First-principles data

| compound | system | method | free-electron plasma energy from dynamical mean-field theory [eV] | screened ħω_p (DMFT) [eV] | real permittivity ε′ at 1064 nm (DMFT) | imaginary relative permittivity ε″ at 1064 nm from dynamical mean-field theory |
|---|---|---|---|---|---|---|
| cubic perovskite MoNaO₃ | u: 2.8, j: 0.29, wavelength: 1064 | PBEsol+DMFT | 4.66 | 1.93 | -11.4 | 2 |